{"compound": "W7O6F30", "space_group": "R-3", "method": "r2SCAN+rVV10", "cell volume (hexagonal axes, 129 atoms) [Å³]": 1718}
{"compound": "Sn2GeSi5", "space_group": "Cmm2", "method": "GFN1-xTB (tight binding)", "cell volume V [Å³]": 377.9, "number of atoms in the cell": 16}
{"compound": "MgYZn2Ga", "space_group": "I-4m2", "method": "HSE06 hybrid DFT", "volume of the unit cell (10 atoms) [Å³]": 196.0}
{"compound": "ZrVPd2Si4", "space_group": "Pmmm", "method": "WC", "unit-cell volume (Z = 1) [Å³]": 115.0}
{"compound": "PdAuIn8", "space_group": "C222", "method": "vdW-DF-C09", "unit cell volume (20 atoms) [Å³]": 482.3}
{"compound": "CuSi2N3", "space_group": "Cmc21", "method": "r2SCAN meta-GGA", "conventional cell volume [Å³]": 252.7, "number of atoms in the cell": 24, "volume per atom [Å³]": 10.53}
{"compound": "Ba2FePtO6", "space_group": "R-3m", "method": "r2SCAN meta-GGA", "conventional cell volume (hexagonal axes) [Å³]": 817.2, "number of formula units Z": 6}
{"compound": "CaBi2O6", "space_group": "P42/mnm", "method": "DFT (PBE)", "cell volume V (18 atoms) [Å³]": 266.6, "volume per atom [Å³]": 14.81}
{"compound": "Sr2CeO4", "space_group": "Pbam", "method": "HSE06 hybrid DFT", "cell volume V (14 atoms) [Å³]": 227.1}
{"compound": "MnFeGa", "space_group": "I4mm", "method": "HSE12s", "remark": "doubtful", "cell volume V [Å³]": 91.87, "number of formula units Z": 2, "volume per atom [Å³]": 15.31}
{"compound": "Co3CuNi", "space_group": "Cm", "method": "HSE06 hybrid DFT", "remark": "doubtful: the cell isn't fully relaxed", "cell volume V [Å³]": 120.2, "number of atoms in the cell": 10}
{"compound": "Lu2CrO6", "space_group": "I-42m", "method": "DFT (PBEsol)", "cell volume (18 atoms) [Å³]": 228.3}
{"compound": "CN", "space_group": "Pnnm", "method": "r2SCAN meta-GGA", "unit-cell volume (Z = 4) [Å³]": 49.34}
{"compound": "TiNi", "space_group": "P4/mmm", "method": "PET-OMat-S (machine-learned potential)", "volume of the unit cell (2 atoms) [Å³]": 27.12}
{"compound": "Na3Co2AlO6", "space_group": "P-3m1", "method": "r2SCAN+U", "unit cell volume (Z = 1) [Å³]": 112.0}
{"compound": "Cu2ZnSiS2Te2", "space_group": "C2", "method": "vdW-DF-cx", "unit cell volume [Å³]": 356.4, "number of formula units Z": 2}